Simulation summary

Co<sub>5</sub>Fe<sub>2</sub> (I4/mmm) was studied in PET-OMat-S (machine-learned potential), where its unit cell volume equals 155.6 Å³ and its number of formula units Z equals 2.
Within r2SCAN+rVV10, AmCs<sub>6</sub>S<sub>4</sub> (P6<sub>3</sub>mc) is found to have a unit cell volume (22 atoms) of 874.7 Å³.
Ga<sub>2</sub>MgS<sub>4</sub> (I-42m) was studied in r2SCAN+rVV10, where its unit cell volume equals 302.5 Å³ and its number of formula units Z equals 2.
CsGeI3 (R3m) was studied in PBEsol, where its unit cell volume (hexagonal axes) equals 621.8 Å³, its number of atoms in the cell equals 15 and its volume per atom equals 41.45 Å³.
Within HSE06, AuAgBa<sub>2</sub>As<sub>2</sub> (P-6m2) is found to have a unit cell volume of 166.3 Å³ and a number of formula units Z of 1.
V<sub>4</sub>Ge<sub>3</sub>Sn (R3m) was studied in r2SCAN+SOC, where its unit cell volume (hexagonal axes) equals 434.6 Å³ and its number of atoms in the cell equals 24.
Within r2SCAN+rVV10, Bi<sub>2</sub>Ba<sub>2</sub>Ra<sub>7</sub>S<sub>6</sub> (Imm2) is found to have a unit cell volume of 1408 Å³ and a number of atoms in the cell of 34.
Ba3CaMg2 (P4/mmm) was studied in AM05, where its unit cell volume equals 262.6 Å³ and its number of formula units Z equals 1.
wolframite-type MoMnO<sub>4</sub> was studied in HSE06, where its unit cell volume (Z = 2) equals 137.4 Å³ and its volume per atom equals 11.45 Å³.
Within r2SCAN, Mn<sub>3</sub>NTe (Pm-3m) is found to have a unit cell volume (5 atoms) of 75.65 Å³ and a volume per atom of 15.13 Å³.
Pd<sub>3</sub>PtSi<sub>4</sub> (Pm) was studied in PET-MAD-S 1.6 (machine-learned potential), where its unit cell volume (Z = 1) equals 118.6 Å³ and its volume per atom equals 14.83 Å³.
C12H15Cl2CoN4O (P-1) was studied in r2SCAN+rVV10, where its unit cell volume equals 698.6 Å³, its number of atoms in the cell equals 70 and its volume per atom equals 9.980 Å³.
TiTaC2 (P42/mmc) was studied in r2SCAN, where its unit cell volume equals 170.4 Å³ and its number of atoms in the cell equals 16.
SrSnTe3 (P63/mmc) was studied in PBE+D3(BJ), where its unit cell volume equals 336.8 Å³, its number of formula units Z equals 2 and its volume per atom equals 33.68 Å³.
chalcopyrite CdSiAs2 (I-42d) was studied in HSEsol, where its unit cell volume equals 373.3 Å³ and its number of atoms in the cell equals 16.
Within r2SCAN+U, TaFeO<sub>4</sub> (I4<sub>1</sub>md) is found to have a unit cell volume (Z = 4) of 267.4 Å³ and a volume per atom of 11.14 Å³.
Within r2SCAN+rVV10, Th<sub>3</sub>O<sub>2</sub>N<sub>2</sub>Se (R-3m) is found to have a unit cell volume (hexagonal axes) of 432.5 Å³ and a number of atoms in the cell of 24.
AlGa<sub>4</sub>InP<sub>6</sub> (R3) was studied in r2SCAN+D4, where its unit cell volume (hexagonal axes) equals 753.1 Å³, its number of atoms in the cell equals 36 and its volume per atom equals 20.92 Å³.
Ti<sub>3</sub>HfO<sub>8</sub> (P-4m2) was studied in vdW-DF-cx, where its unit cell volume (12 atoms) equals 121.0 Å³.
Within r2SCAN+D3(BJ), As<sub>3</sub>Se<sub>3</sub>O<sub>2</sub> (I4/mmm) is found to have a unit cell volume of 567.2 Å³ and a number of atoms in the cell of 32.
WTiRb<sub>2</sub>N<sub>4</sub> (I-4) was studied in HSE06, where its unit cell volume (Z = 2) equals 298.4 Å³.
Within r2SCAN+U+rVV10, Mn7Br13 (P1) is found to have a unit cell volume of 540.8 Å³, a number of formula units Z of 1 and a volume per atom of 27.04 Å³.
Ti<sub>2</sub>LaNaO<sub>6</sub> (P4/mmm) was studied in PBE+U, where its unit cell volume (10 atoms) equals 121.8 Å³.
Y<sub>2</sub>MgTe<sub>4</sub> (P-6m2) was studied in LDA, where its unit cell volume equals 264.4 Å³ and its number of atoms in the cell equals 7.